| formula | symmetry | case | theory | energy in RPBE above the mixture of its competing phases [meV per atom] |
|---|---|---|---|---|
| Al₃Fe₂Y₃O₁₂ | Ia3̄d, cubic | compare: mixture | RPBE against the same mixture | 39 |